Simulation summary

| Formula | Space group | System | Method | Remark | Result |
|---|---|---|---|---|---|
| MgFe11O18 | #1 | - | r2SCAN+U | - | energy above hull 27 meV/atom; density 5.07 g/cm³ |
| dry ice (CO2) | - | - | rVV10 | doubtful | hole mass (harmonic mean over directions) 4.245 m_e |
| NbW3S3Se5 | #156 | - | TPSS | - | density of states within about 0.4 eV of the Fermi level 0.232 states/eV per atom |
| Hf2TiS6 | #12 | S interstitial (S_i), in the growth that favours it most | r2SCAN+rVV10 with HSE06 band edges | - | formation energy with Fermi level in mid gap 0.53 eV |
| Bi5Cu2O12 | #12 | - | HSE06 hybrid DFT | - | computed gap of one spin 2.01 eV |
| YHBrI | #160 | - | HSE06+D3(BJ) | without LO-TO splitting | highest zone-center phonon frequency 1076 cm⁻¹ |
| ScGa | P4/mmm | - | r2SCAN meta-GGA | - | wavelength (dip in reflectance) 620 nm; reflectance (dip in reflectance) 47 % |
| Ag2SbAlTe4 | #5 | - | r2SCAN+D3(BJ) | doubtful: it includes the strain energy of another functional's geometry | formation energy -0.13 eV per atom |
| Zr3N | #167 | - | r2SCAN meta-GGA | - | resistivity at 300 K of a square wire 8 nm wide in r2SCAN, with any correction for spin-orbit coupling 58.4 μΩ cm; Drude lifetime of the electrons at 300 K in r2SCAN, with any correction for spin-orbit coupling 7.9 fs; phonon-limited resistivity at 77 K by Ziman's formula in r2SCAN, with any correction for spin-orbit coupling 8.74 μΩ cm; plasma energy in r2SCAN, with any correction for spin-orbit coupling 3.07 eV; rise of the phonon-limited resistivity with temperature at 300 K in r2SCAN, with any correction for spin-orbit coupling 0.386 % per K; ratio of the highest to the lowest resistivity by direction in r2SCAN, with any correction for spin-orbit coupling 1.65 |
| Na2BiInO4 | #10 | - | r2SCAN meta-GGA | - | electrons per atom (filled shells, Bi 6s) 1.8; band centre from the valence band top (filled shells, Bi 6s) -8.62 eV; electrons per atom (filled shells, Bi 6p) 1.4; band centre from the valence band top (filled shells, Bi 6p) -4.23 eV; electrons per atom (filled shells, In 5s) 0.6; band centre from the valence band top (filled shells, In 5s) -5.53 eV |
| Ti4CoSe8 | #12 | - | GGA-PBEsol | - | density of states within about 0.4 eV of the Fermi level 0.523 states/eV per atom; spin polarisation near the Fermi level -6.06 %; largest spin moment on one atom 0.797 μB |
| BiMgO3 | #146 | - | r2SCAN meta-GGA | - | volume 12.6 Å³ per atom |